DFT results

When InRh4S8 [F-43m] is calculated with r2SCAN, the volume-specific absorption cross-section σ_abs/V of a small sphere in H₂O (400–700 nm) is 10 μm²/μm³ and the volume-specific absorption cross-section σ_abs/V of a small sphere in H₂O (700–1350 nm) is 2.4 μm²/μm³.

When ZrAl3-type MnPd₃ is calculated with r2SCAN, the volume-specific absorption cross-section σ_abs/V of a small sphere in H₂O (400–700 nm) is 15 μm²/μm³ and the volume-specific absorption cross-section σ_abs/V of a small sphere in H₂O (700–1350 nm) is 4.2 μm²/μm³.

When monoclinic Ca₃Pd₄Sn₂ [C2/m, #12] is calculated with r2SCAN, the volume-specific absorption cross-section σ_abs/V of a small sphere in H₂O (400–700 nm) is 31 μm²/μm³ and the volume-specific absorption cross-section σ_abs/V of a small sphere in H₂O (700–1350 nm) is 5.0 μm²/μm³.

When LaSn5 [Immm] is calculated with r2SCAN, the volume-specific absorption cross-section σ_abs/V of a small sphere in H₂O (400–700 nm) is 10 μm²/μm³ and the volume-specific absorption cross-section σ_abs/V of a small sphere in H₂O (700–1350 nm) is 2.9 μm²/μm³.

We ran r2SCAN on HfTi2InN [P4/mmm] and found that its volume-specific absorption cross-section σ_abs/V of a small sphere in H₂O (400–700 nm) is 12 μm²/μm³ and its volume-specific absorption cross-section σ_abs/V of a small sphere in H₂O (700–1350 nm) is 5.8 μm²/μm³.

When tetragonal NbRhIrZn [I-4m2, #119] is calculated with r2SCAN, the volume-specific absorption cross-section σ_abs/V of a small sphere in H₂O (400–700 nm) is 7.9 μm²/μm³ and the volume-specific absorption cross-section σ_abs/V of a small sphere in H₂O (700–1350 nm) is 3.8 μm²/μm³.

When cubic CaMg₇ [Fm-3m, #225] is calculated with r2SCAN, the volume-specific absorption cross-section σ_abs/V of a small sphere in H₂O (400–700 nm) is 13 μm²/μm³ and the volume-specific absorption cross-section σ_abs/V of a small sphere in H₂O (700–1350 nm) is 0.96 μm²/μm³.

We ran r2SCAN on tetragonal Pd₃Cd [I4/mmm, #139] and found that its volume-specific absorption cross-section σ_abs/V of a small sphere in H₂O (400–700 nm) is 19 μm²/μm³ and its volume-specific absorption cross-section σ_abs/V of a small sphere in H₂O (700–1350 nm) is 5.0 μm²/μm³.

When monoclinic Rh₂AuZn₈ [C2/m, #12] is calculated with r2SCAN, the volume-specific absorption cross-section σ_abs/V of a small sphere in H₂O (400–700 nm) is 17 μm²/μm³ and the volume-specific absorption cross-section σ_abs/V of a small sphere in H₂O (700–1350 nm) is 4.6 μm²/μm³.

We ran r2SCAN on monoclinic Ba₂PdIn₂ [C2/m, #12] and found that its volume-specific absorption cross-section σ_abs/V of a small sphere in H₂O (400–700 nm) is 27 μm²/μm³ and its volume-specific absorption cross-section σ_abs/V of a small sphere in H₂O (700–1350 nm) is 7.2 μm²/μm³.

We ran r2SCAN on orthorhombic Y₃Al₅ [Cmcm, #63] and found that its volume-specific absorption cross-section σ_abs/V of a small sphere in H₂O (400–700 nm) is 17 μm²/μm³ and its volume-specific absorption cross-section σ_abs/V of a small sphere in H₂O (700–1350 nm) is 6.3 μm²/μm³.

We ran r2SCAN on orthorhombic Cu₄Zn₂Ge [Cmmm, #65] and found that its volume-specific absorption cross-section σ_abs/V of a small sphere in H₂O (400–700 nm) is 18 μm²/μm³ and its volume-specific absorption cross-section σ_abs/V of a small sphere in H₂O (700–1350 nm) is 2.4 μm²/μm³.

We ran r2SCAN on orthorhombic Sr₂Cu₂Ga [Immm, #71] and found that its volume-specific absorption cross-section σ_abs/V of a small sphere in H₂O (400–700 nm) is 34 μm²/μm³ and its volume-specific absorption cross-section σ_abs/V of a small sphere in H₂O (700–1350 nm) is 5.0 μm²/μm³.

We ran r2SCAN on orthorhombic LaHf₂CuP₄ [Cmcm, #63] and found that its volume-specific absorption cross-section σ_abs/V of a small sphere in H₂O (400–700 nm) is 11 μm²/μm³ and its volume-specific absorption cross-section σ_abs/V of a small sphere in H₂O (700–1350 nm) is 3.3 μm²/μm³.

When Mg2MnNbN4 [P2/m] is calculated with r2SCAN, the volume-specific absorption cross-section σ_abs/V of a small sphere in H₂O (400–700 nm) is 8.6 μm²/μm³ and the volume-specific absorption cross-section σ_abs/V of a small sphere in H₂O (700–1350 nm) is 5.1 μm²/μm³.

We ran r2SCAN on hexagonal La₃RhPd₂Sn₃ [P-62m, #189] and found that its volume-specific absorption cross-section σ_abs/V of a small sphere in H₂O (400–700 nm) is 13 μm²/μm³ and its volume-specific absorption cross-section σ_abs/V of a small sphere in H₂O (700–1350 nm) is 3.7 μm²/μm³.